crystal; space group; case; method; result
β-trisilicon tetranitride; P63/m; interstitial hydrogen atom; r2SCAN with HSE06 band edges; "transition level above valence band (+1/-1) 3.35 eV; transition level below conduction band (+1/-1) 2.42 eV"
silver mercuric iodide (Ag2HgI4); P-42m; silver vacancy; r2SCAN+rVV10 with HSE06 band edges; "transition level above valence band (0/-1) 0.19 eV; transition level below conduction band (0/-1) 1.84 eV"